* Ag2ScSn2Y (P3m1): HSE theoretical E_g (with SOC) 0.00 eV
* BiZrSi2O8 (I-4m2): r²SCAN theoretical E_g (with SOC) 0.00 eV